Simulation summary

With r2SCAN + spin-orbit coupling, we obtain for CuMgRhF6 (space group P42nm) a SOC-induced valence-band spin splitting of 9 meV and a CB spin splitting of 0.00 meV.
With r2SCAN + spin-orbit coupling, we obtain for MgSiO3 (space group Pna2_1, No. 33) a SOC-induced valence-band spin splitting of 0.00 meV and a CB spin splitting of 0.00 meV.
With r2SCAN + spin-orbit coupling, we obtain for Cs4AuHF2 (space group P2/m, No. 10) a SOC-induced valence-band spin splitting of 0.00 meV, a linear-in-k valence-band spin-splitting parameter of 0.00 eV Å, a CB spin splitting of 0.00 meV and a spin-splitting coefficient α_CB of 0.00 eV Å.
Calculations on Rb2SF6 (space group Fm-3m, No. 225) with r2SCAN + spin-orbit coupling yield a SOC-induced valence-band spin splitting of 0.00 meV, a linear-in-k valence-band spin-splitting parameter of 0.00 eV Å, a CB spin splitting of 0.00 meV and a spin-splitting coefficient α_CB of 0.00 eV Å.
With r2SCAN + spin-orbit coupling, we obtain for ordered Na0.5Li0.5H (space group R-3m, No. 166) a SOC-induced valence-band spin splitting of 0.00 meV, a linear-in-k valence-band spin-splitting parameter of 0.00 eV Å, a CB spin splitting of 0.00 meV and a spin-splitting coefficient α_CB of 0.00 eV Å.
With r2SCAN + spin-orbit coupling, we obtain for Cu2CdSiSe2S2 (space group Fmm2) a SOC-induced valence-band spin splitting of 0.00 meV, a linear-in-k valence-band spin-splitting parameter of 0.08 eV Å, a CB spin splitting of 0.00 meV and a spin-splitting coefficient α_CB of 0.23 eV Å.
Calculations on LiAlBr4 (space group I-4, No. 82) with r2SCAN + spin-orbit coupling yield a SOC-induced valence-band spin splitting of 0.00 meV, a linear-in-k valence-band spin-splitting parameter of 0.10 eV Å and a CB spin splitting of 0.00 meV.
Calculations on SbNS2F6 (space group C2/m, No. 12) with r2SCAN + spin-orbit coupling yield a SOC-induced valence-band spin splitting of 0.00 meV, a linear-in-k valence-band spin-splitting parameter of 0.00 eV Å, a CB spin splitting of 0.00 meV and a spin-splitting coefficient α_CB of 0.00 eV Å.
Calculations on CsSn (space group I4_1/acd, No. 142) with r2SCAN + spin-orbit coupling yield a SOC-induced valence-band spin splitting of 0.00 meV, a linear-in-k valence-band spin-splitting parameter of 0.00 eV Å, a CB spin splitting of 0.00 meV and a spin-splitting coefficient α_CB of 0.00 eV Å.
Calculations on Ac2CuP2O (space group C2/m, No. 12) with r2SCAN + spin-orbit coupling yield a SOC-induced valence-band spin splitting of 0.00 meV, a linear-in-k valence-band spin-splitting parameter of 0.00 eV Å, a CB spin splitting of 0.00 meV and a spin-splitting coefficient α_CB of 0.00 eV Å.
Calculations on K2La(NO3)5·2H2O (space group Fdd2, No. 43) with r2SCAN + spin-orbit coupling yield a SOC-induced valence-band spin splitting of 0.00 meV and a CB spin splitting of 1 meV.
With r2SCAN + spin-orbit coupling, we obtain for Ca2LuBiO6 (space group P2_1/c, No. 14) a SOC-induced valence-band spin splitting of 0.00 meV, a linear-in-k valence-band spin-splitting parameter of 0.00 eV Å, a CB spin splitting of 0.00 meV and a spin-splitting coefficient α_CB of 0.00 eV Å.
Calculations on BaSn2F10 (space group C2/c) with r2SCAN + spin-orbit coupling yield a SOC-induced valence-band spin splitting of 0.00 meV, a linear-in-k valence-band spin-splitting parameter of 0.00 eV Å, a CB spin splitting of 0.00 meV and a spin-splitting coefficient α_CB of 0.00 eV Å.
With r2SCAN + spin-orbit coupling, we obtain for C10H14N3NaO5S (space group P-1, No. 2) a SOC-induced valence-band spin splitting of 0.00 meV, a linear-in-k valence-band spin-splitting parameter of 0.00 eV Å, a CB spin splitting of 0.00 meV and a spin-splitting coefficient α_CB of 0.00 eV Å.
With r2SCAN + spin-orbit coupling, we obtain for C10H6Te2 (space group P-1, No. 2) a SOC-induced valence-band spin splitting of 0.00 meV, a linear-in-k valence-band spin-splitting parameter of 0.00 eV Å, a CB spin splitting of 0.00 meV and a spin-splitting coefficient α_CB of 0.00 eV Å.
With r2SCAN + spin-orbit coupling, we obtain for Ca2Zn7F18 (space group P-1, No. 2) a SOC-induced valence-band spin splitting of 0.00 meV, a linear-in-k valence-band spin-splitting parameter of 0.00 eV Å, a CB spin splitting of 0.00 meV and a spin-splitting coefficient α_CB of 0.00 eV Å.
Calculations on CsLiCaCl4 (space group P21/m) with r2SCAN + spin-orbit coupling yield a SOC-induced valence-band spin splitting of 0.00 meV, a linear-in-k valence-band spin-splitting parameter of 0.00 eV Å, a CB spin splitting of 0.00 meV and a spin-splitting coefficient α_CB of 0.00 eV Å.
Calculations on KCl2 (space group C2/m, No. 12) with r2SCAN + spin-orbit coupling yield a SOC-induced valence-band spin splitting of 0.00 meV, a linear-in-k valence-band spin-splitting parameter of 0.00 eV Å, a CB spin splitting of 0.00 meV and a spin-splitting coefficient α_CB of 0.00 eV Å.
Calculations on K2HgO2 (space group I4/mmm, No. 139) with r2SCAN + spin-orbit coupling yield a SOC-induced valence-band spin splitting of 0.00 meV, a linear-in-k valence-band spin-splitting parameter of 0.00 eV Å, a CB spin splitting of 0.00 meV and a spin-splitting coefficient α_CB of 0.00 eV Å.
With r2SCAN + spin-orbit coupling, we obtain for C6H17GeN3S3 (space group P-1) a SOC-induced valence-band spin splitting of 0.00 meV, a linear-in-k valence-band spin-splitting parameter of 0.00 eV Å, a CB spin splitting of 0.00 meV and a spin-splitting coefficient α_CB of 0.00 eV Å.
With r2SCAN + spin-orbit coupling, we obtain for V2O4(SO4) (space group Pnma, No. 62) a SOC-induced valence-band spin splitting of 0.00 meV, a linear-in-k valence-band spin-splitting parameter of 0.00 eV Å, a CB spin splitting of 0.00 meV and a spin-splitting coefficient α_CB of 0.00 eV Å.
With r2SCAN + spin-orbit coupling, we obtain for PbZrV2O8 (space group P-3m1, No. 164) a SOC-induced valence-band spin splitting of 0.00 meV, a linear-in-k valence-band spin-splitting parameter of 0.00 eV Å, a CB spin splitting of 0.00 meV and a spin-splitting coefficient α_CB of 0.00 eV Å.
With r2SCAN + spin-orbit coupling, we obtain for Tl2TiI2Cl4 (space group I4/mmm) a SOC-induced valence-band spin splitting of 0.00 meV, a linear-in-k valence-band spin-splitting parameter of 0.00 eV Å, a CB spin splitting of 0.00 meV and a spin-splitting coefficient α_CB of 0.00 eV Å.
With r2SCAN + spin-orbit coupling, we obtain for K2TeBr2Cl4 (space group I4/m, No. 87) a SOC-induced valence-band spin splitting of 0.00 meV, a linear-in-k valence-band spin-splitting parameter of 0.00 eV Å, a CB spin splitting of 0.00 meV and a spin-splitting coefficient α_CB of 0.00 eV Å.